DFT (r2SCAN) gives GaLa2NY [P4/mmm, tetragonal] an EFG tensor eigenvalue V_zz for Ga of -2.56 ×10²¹ V/m², an electric field gradient asymmetry η at the gallium nucleus of 0.00, an unsigned quadrupole coupling constant (QCC) of Ga of 10.6 MHz, a Ga NQR frequency ν_NQR (highest line) of 5.30 MHz, an EFG tensor eigenvalue V_zz for N of 0.92 ×10²¹ V/m² and an electric field gradient asymmetry η at the nitrogen nucleus of 0.00. r²SCAN+rVV10 with HSE06 band edges gives a GeS/SnSb2Te4 van der Waals heterostructure (remark: this method failed a lab check: barrier for holes) a valence band offset (bottom layer relative to the top layer) of 0.499 eV. DFT (r2SCAN) gives AlCa2Ga2Pd5 [P4/mbm, tetragonal] an unsigned quadrupole coupling constant (QCC) of Al of 0.788 MHz and an Al NQR frequency ν_NQR (highest line) of 0.236 MHz. DFT (r2SCAN) gives Fe2Sc3Sn4 [C2/m, monoclinic] an absolute value of the spin moment μ_S at the Fe site (SOC included) of 2.66 μB. r²SCAN+SOC gives holes in rock-salt MgSe [Fm-3m] an absolute Seebeck coefficient S(T = 600 K) at doping level N = 1e+18 cm⁻³ of 669 μV K⁻¹, an absolute Seebeck coefficient S(T = 600 K) at doping level N = 1e+19 cm⁻³ of 472 μV K⁻¹, an absolute Seebeck coefficient S(T = 600 K) at doping level N = 1e+20 cm⁻³ of 280 μV K⁻¹ and an absolute Seebeck coefficient S(T = 600 K) at doping level N = 1e+21 cm⁻³ of 124 μV K⁻¹. EDIP (force field) predicts that 21H-SiC [P3m1] (+3% biaxial strain in the (0001) plane, other dimensions held) has a strain energy per atom of 32.37 meV per atom and a mean biaxial stress (tension positive) of 16.10 GPa. r²SCAN shifted to the HSE06 gap predicts that FrO8Se2Tl [R-3, rhombohedral] has an index of refraction at 589 nm for light polarized perpendicular to the c-axis of 1.79 and a n_c(589 nm) of 1.81. r²SCAN+rVV10 predicts that As3Cl2GeLa6 [C2/m, monoclinic] has an unsigned quadrupole coupling constant (QCC) of Cl of 0.546 MHz and a Cl NQR frequency ν_NQR (highest line) of 0.273 MHz. DFT (r2SCAN) predicts that YTiNi [P4/nmm] (remark: metallic, and in good metals electrons carry most of the heat) has an electronic contribution to the thermal conductivity at room temperature (Wiedemann–Franz law) of 15 W m⁻¹ K⁻¹, a bulk/shear modulus ratio of 2.71, a P-wave velocity V_P of 5.00 km s⁻¹, a shear-wave speed c_s of 2.49 km s⁻¹, an average sound speed v_avg of 2.79 km s⁻¹, a Debye temperature of 310 K and a κ_L,min of 0.77 W m⁻¹ K⁻¹. DFT (r2SCAN) predicts that Fe3Nb2Ru [P63/mmc, hexagonal] has a Fermi-level density of states of 0.97 per eV per atom. r²SCAN+rVV10 predicts that B2O3 [C2/m, monoclinic] has a shortest B–O distance of 1.36 Å. r²SCAN+rVV10 with HSE06 band edges predicts that cubic HoTe(100)/cubic BaZrO3(100) (remark: this method failed a lab check: a barrier's change between two metals on one substrate; 4f levels left out) has an electron injection barrier of 0.0608 eV and a hole injection barrier of 4.62 eV. DFT (r2SCAN) gives Au2Nb5 [I4/mmm, tetragonal] a Nb-4d N(E_F) per eV per Nb atom of 1.01 and an Au-5d N(E_F) per eV per Au atom of 0.14. r²SCAN+U predicts that Cu2IrK2O6 [R-3m, rhombohedral] has an electric field gradient asymmetry η at the oxygen nucleus of 0.17, an unsigned quadrupole coupling constant (QCC) of O of 4.58 MHz and an O NQR frequency ν_NQR (highest line) of 1.37 MHz. hybrid DFT (HSE06) gives a Ga-on-Ti substitution paired with a Nb-on-Ti substitution (GaTi–NbTi) in rutile O2Ti (remark: sensitive to the host's soft mode) an E_bind (Fermi level at the host's own trapped hole's level, positive = bound) of -0.05 eV, an E_bind (E_F at midgap, positive = bound) of 0.00 eV, an E_bind (Fermi level at the host's own trapped electron's level, positive = bound) of 0.09 eV and an E_bind (neutral defects, positive = bound) of 2.88 eV. DFT (r2SCAN) gives PRuTa [Pnma, orthorhombic] a shortest Ru–P distance of 2.36 Å and a shortest Ta–P distance of 2.62 Å.